First-principles data

At the r2SCAN meta-GGA level, InTa3S6 [P63/mcm] shows a ΔH_f of -1.1 eV per atom.
According to r2SCAN+rVV10, CaCeAg2Br8 [P2/m] has a ΔH_f of -1.4 eV per atom.
At the rev-vdW-DF2 level, BiTaS2 [P63/mmc] shows a ΔH_f of -0.8 eV per atom.
According to DFT (PBEsol), Mn2CoAl3 [P4/mmm] has a ΔH_f of -0.4 eV per atom.
At the vdW-DF-cx level, Hg3AsS4Cl [P63mc] shows a ΔH_f of -0.3 eV per atom.
According to r2SCAN meta-GGA, NiInZrSe3 [Cmcm] has a ΔH_f of -0.9 eV per atom.
According to r2SCAN meta-GGA, RuNi3GeSi3 [R3] (remark: doubtful: it includes the strain energy of another functional's geometry) has a ΔH_f of -0.4 eV per atom.
At the r2SCAN meta-GGA level, YRhP [I41md] shows a ΔH_f of -1.4 eV per atom.
At the DFT-LDA level, HfZrTi2N4 [P2/m] (remark: doubtful: it includes the strain energy of another functional's geometry) shows a ΔH_f of -2.1 eV per atom.
According to r2SCAN meta-GGA, Ca5LaGa6 [Cmmm] has a ΔH_f of -0.5 eV per atom.
According to DFT (PBEsol), Li2CdSiSe4 [I-4] has a ΔH_f of -0.8 eV per atom.
According to r2SCAN meta-GGA, Mg4SnGeO8 [F-43m] has a ΔH_f of -2.5 eV per atom.
According to SevenNet-l3i5 (machine-learned potential), Ta2Pd2AlIn [P-4m2] has a ΔH_f of -0.2 eV per atom.
According to r2SCAN+rVV10, CsReBr6 [C2/c] has a ΔH_f of -0.8 eV per atom.
At the r2SCAN+rVV10 level, CsSmCdTe3 [Cmcm] shows a ΔH_f of -1.3 eV per atom.
According to DFT (PBEsol), InAlAsP [P-4m2] has a ΔH_f of -0.3 eV per atom.